DFT results

DFT (r2SCAN) predicts that Mg3Ni2Sn (Fd-3m) has a plasma frequency of 4.09 eV, an rms Fermi velocity ⟨v_F²⟩^(1/2) of 5.13 ×10⁵ m/s and a ρ_0 × λ of 15.7 ×10⁻¹⁶ Ω m².

DFT (r2SCAN) predicts that Sr2AgGe (P21/m) has a plasma frequency of 2.36 eV, an rms Fermi velocity ⟨v_F²⟩^(1/2) of 3.24 ×10⁵ m/s, a ρ_0 × λ of 30.5 ×10⁻¹⁶ Ω m², a ħω_p,min of 1.61 eV, a highest plasma frequency ω_p in any direction of 3.02 eV and a ρ_0λ along the best axis of 18.9 ×10⁻¹⁶ Ω m².

DFT (r2SCAN) predicts that La2NiIr3Al4 (P-4m2) has a plasma frequency of 3.94 eV, an rms Fermi velocity ⟨v_F²⟩^(1/2) of 4.43 ×10⁵ m/s, a ρ_0 × λ of 14.5 ×10⁻¹⁶ Ω m², a ħω_p,min of 3.18 eV, a highest plasma frequency ω_p in any direction of 4.26 eV and a ρ_0λ along the best axis of 12.1 ×10⁻¹⁶ Ω m².

DFT (r2SCAN) gives CoIr2Ga4 (R-3m) a plasma frequency of 5.28 eV, an rms Fermi velocity ⟨v_F²⟩^(1/2) of 6.29 ×10⁵ m/s, a ρ_0 × λ of 12.0 ×10⁻¹⁶ Ω m², a ħω_p,min of 3.51 eV, a highest plasma frequency ω_p in any direction of 5.97 eV and a ρ_0λ along the best axis of 9.63 ×10⁻¹⁶ Ω m².

DFT (r2SCAN) gives Mg6Rh5Ir (Immm) a plasma frequency of 6.75 eV, an rms Fermi velocity ⟨v_F²⟩^(1/2) of 7.60 ×10⁵ m/s, a ρ_0 × λ of 8.44 ×10⁻¹⁶ Ω m², a ħω_p,min of 6.61 eV, a highest plasma frequency ω_p in any direction of 6.84 eV and a ρ_0λ along the best axis of 8.17 ×10⁻¹⁶ Ω m².

DFT (r2SCAN) predicts that Pd4AgBi (C2/m) has a plasma frequency of 5.11 eV, an rms Fermi velocity ⟨v_F²⟩^(1/2) of 6.59 ×10⁵ m/s, a ρ_0 × λ of 13.1 ×10⁻¹⁶ Ω m², a ħω_p,min of 4.45 eV, a highest plasma frequency ω_p in any direction of 5.63 eV and a ρ_0λ along the best axis of 10.9 ×10⁻¹⁶ Ω m².

DFT (r2SCAN) gives Ca2TiPt3Si4 (P-4m2) a plasma frequency of 3.66 eV, an rms Fermi velocity ⟨v_F²⟩^(1/2) of 4.88 ×10⁵ m/s, a ρ_0 × λ of 18.7 ×10⁻¹⁶ Ω m², a ħω_p,min of 1.89 eV, a highest plasma frequency ω_p in any direction of 4.28 eV and a ρ_0λ along the best axis of 14.1 ×10⁻¹⁶ Ω m².

DFT (r2SCAN) gives MoPt2GeSi2 (Pmc21) a plasma frequency of 3.59 eV, an rms Fermi velocity ⟨v_F²⟩^(1/2) of 6.34 ×10⁵ m/s, a ρ_0 × λ of 25.1 ×10⁻¹⁶ Ω m², a ħω_p,min of 2.51 eV, a highest plasma frequency ω_p in any direction of 4.14 eV and a ρ_0λ along the best axis of 19.5 ×10⁻¹⁶ Ω m².

DFT (r2SCAN) gives MgTiPd6 (P4/mmm) a plasma frequency of 4.44 eV, an rms Fermi velocity ⟨v_F²⟩^(1/2) of 3.83 ×10⁵ m/s, a ρ_0 × λ of 11.2 ×10⁻¹⁶ Ω m², a ħω_p,min of 3.59 eV, a highest plasma frequency ω_p in any direction of 4.82 eV and a ρ_0λ along the best axis of 10.2 ×10⁻¹⁶ Ω m².

DFT (r2SCAN) gives TaNi2Pt (I-4m2) a plasma frequency of 4.26 eV, an rms Fermi velocity ⟨v_F²⟩^(1/2) of 4.70 ×10⁵ m/s, a ρ_0 × λ of 13.5 ×10⁻¹⁶ Ω m², a ħω_p,min of 4.21 eV, a highest plasma frequency ω_p in any direction of 4.34 eV and a ρ_0λ along the best axis of 12.8 ×10⁻¹⁶ Ω m².

DFT (r2SCAN) gives Ti5MoRh4 (P4/mmm) a plasma frequency of 4.07 eV, an rms Fermi velocity ⟨v_F²⟩^(1/2) of 3.38 ×10⁵ m/s, a ρ_0 × λ of 10.7 ×10⁻¹⁶ Ω m², a ħω_p,min of 2.05 eV, a highest plasma frequency ω_p in any direction of 4.77 eV and a ρ_0λ along the best axis of 7.83 ×10⁻¹⁶ Ω m².

DFT (r2SCAN) gives DyCu4In (F-43m) a plasma frequency of 1.17 eV, an rms Fermi velocity ⟨v_F²⟩^(1/2) of 4.14 ×10⁵ m/s and a ρ_0 × λ of 180 ×10⁻¹⁶ Ω m².

DFT (r2SCAN) predicts that CuAg5Ga4 (C2/m) has a plasma frequency of 5.70 eV, an rms Fermi velocity ⟨v_F²⟩^(1/2) of 8.52 ×10⁵ m/s, a ρ_0 × λ of 13.7 ×10⁻¹⁶ Ω m², a ħω_p,min of 4.48 eV, a highest plasma frequency ω_p in any direction of 6.67 eV and a ρ_0λ along the best axis of 10.0 ×10⁻¹⁶ Ω m².

DFT (r2SCAN) gives MgNi12B5 (Immm) a plasma frequency of 2.26 eV, an rms Fermi velocity ⟨v_F²⟩^(1/2) of 2.07 ×10⁵ m/s, a ρ_0 × λ of 22.0 ×10⁻¹⁶ Ω m², a ħω_p,min of 1.98 eV, a highest plasma frequency ω_p in any direction of 2.42 eV and a ρ_0λ along the best axis of 19.5 ×10⁻¹⁶ Ω m².

DFT (r2SCAN) gives Y3Ge3Si2 (P-62m) a plasma frequency of 3.57 eV, an rms Fermi velocity ⟨v_F²⟩^(1/2) of 4.69 ×10⁵ m/s, a ρ_0 × λ of 19.8 ×10⁻¹⁶ Ω m², a ħω_p,min of 3.50 eV, a highest plasma frequency ω_p in any direction of 3.69 eV and a ρ_0λ along the best axis of 17.4 ×10⁻¹⁶ Ω m².

DFT (r2SCAN) predicts that Fe3Ni20B6 (Fm-3m) has a plasma frequency of 2.73 eV, an rms Fermi velocity ⟨v_F²⟩^(1/2) of 2.29 ×10⁵ m/s, a ρ_0 × λ of 17.4 ×10⁻¹⁶ Ω m² and a degree of transport spin polarisation of 48 %.

DFT (r2SCAN) predicts that HgCd2 (I4/mmm) has a plasma frequency of 7.76 eV, an rms Fermi velocity ⟨v_F²⟩^(1/2) of 13.5 ×10⁵ m/s, a ρ_0 × λ of 11.4 ×10⁻¹⁶ Ω m², a ħω_p,min of 7.62 eV, a highest plasma frequency ω_p in any direction of 7.83 eV and a ρ_0λ along the best axis of 11.3 ×10⁻¹⁶ Ω m².

DFT (r2SCAN) predicts that LaMg7Zn5 (Imm2) has a plasma frequency of 4.45 eV, an rms Fermi velocity ⟨v_F²⟩^(1/2) of 7.35 ×10⁵ m/s, a ρ_0 × λ of 20.0 ×10⁻¹⁶ Ω m², a ħω_p,min of 3.64 eV, a highest plasma frequency ω_p in any direction of 5.69 eV and a ρ_0λ along the best axis of 13.3 ×10⁻¹⁶ Ω m².

DFT (r2SCAN) gives HfTi2Ni2Pd2As4 (Pm) a plasma frequency of 0.92 eV, an rms Fermi velocity ⟨v_F²⟩^(1/2) of 1.91 ×10⁵ m/s, a ρ_0 × λ of 116 ×10⁻¹⁶ Ω m², a ħω_p,min of 0.69 eV, a highest plasma frequency ω_p in any direction of 1.11 eV and a ρ_0λ along the best axis of 75.6 ×10⁻¹⁶ Ω m².

DFT (r2SCAN) predicts that Sc5RhCu4 (P4/mmm) has a plasma frequency of 4.81 eV, an rms Fermi velocity ⟨v_F²⟩^(1/2) of 4.91 ×10⁵ m/s, a ρ_0 × λ of 10.9 ×10⁻¹⁶ Ω m², a ħω_p,min of 4.29 eV, a highest plasma frequency ω_p in any direction of 5.04 eV and a ρ_0λ along the best axis of 9.77 ×10⁻¹⁶ Ω m².

r2SCAN+rVV10 predicts that CaMgBi2 (I4/mmm) has a plasma frequency of 4.24 eV, an rms Fermi velocity ⟨v_F²⟩^(1/2) of 8.73 ×10⁵ m/s, a ρ_0 × λ of 35.1 ×10⁻¹⁶ Ω m², a ħω_p,min of 0.54 eV, a highest plasma frequency ω_p in any direction of 5.18 eV and a ρ_0λ along the best axis of 24.3 ×10⁻¹⁶ Ω m².

DFT (r2SCAN) gives SrNiCuSi (P-3m1) a plasma frequency of 4.80 eV, an rms Fermi velocity ⟨v_F²⟩^(1/2) of 6.65 ×10⁵ m/s, a ρ_0 × λ of 15.8 ×10⁻¹⁶ Ω m², a ħω_p,min of 1.35 eV, a highest plasma frequency ω_p in any direction of 5.81 eV and a ρ_0λ along the best axis of 11.1 ×10⁻¹⁶ Ω m².

DFT (r2SCAN) gives La2PdAl (P4/mmm) a plasma frequency of 3.51 eV, an rms Fermi velocity ⟨v_F²⟩^(1/2) of 5.01 ×10⁵ m/s, a ρ_0 × λ of 21.1 ×10⁻¹⁶ Ω m², a ħω_p,min of 3.40 eV, a highest plasma frequency ω_p in any direction of 3.57 eV and a ρ_0λ along the best axis of 20.4 ×10⁻¹⁶ Ω m².

DFT (r2SCAN) gives Mg6AuGa2 (P-62m) a plasma frequency of 5.18 eV, an rms Fermi velocity ⟨v_F²⟩^(1/2) of 7.73 ×10⁵ m/s, a ρ_0 × λ of 15.4 ×10⁻¹⁶ Ω m², a ħω_p,min of 4.67 eV, a highest plasma frequency ω_p in any direction of 6.09 eV and a ρ_0λ along the best axis of 12.5 ×10⁻¹⁶ Ω m².